DFT results

Au₃Pd₄Sb (space group I4/mmm); r2SCAN meta-GGA; quadrupole coupling size (Sb) 82.9 MHz; highest NQR line (Sb) 24.9 MHz
Cs₄H₂I₃P (space group Fmm2); r2SCAN meta-GGA; volume 39 Å³/atom
IO₇VZn₂ (space group Pc); r2SCAN meta-GGA; electronic permittivity 4.30; ionic permittivity 9.38; refractive index 2.07; birefringence 0.162; reflectance below the gap 0.122; electronic polarisability 17.8 Å³ per formula unit
Au₁₄PtZn (space group Amm2); r2SCAN meta-GGA; states at the Fermi level 0.21 per eV per atom